With PBEsol+DMFT at 600 K with J = 0.1 eV, we obtain for cubic perovskite BaMoO₃ (No. 221) (j: 0.1, double counting: following, bands: pbesol, kelvin: 600) a spectral weight on magnetic ions normalised to the total at the poorer edge of the DMFT energy gap, assigned 0 if there is no gap or a broad band sets it of 0.00 %.
With r²SCAN+DMFT at 600 K with a fixed double counting, we obtain for Co2Rh (P63/mmc) a spectral weight on magnetic ions normalised to the total at the poorer edge of the DMFT energy gap, assigned 0 if there is no gap or a broad band sets it of 0.00 %.